First-principles data

Q: What does DFT (PBEsol) give for Ge₃SnSi₂N₈ [Pm]?
A: The volume of the unit cell is 172.0 Å³ and the number of atoms in the cell is 14.

Q: What does DFT (r2SCAN) give for InGa3As4 [Amm2]?
A: The unit cell volume (16 atoms) is 407.8 Å³ and the volume per atom is 25.48 Å³.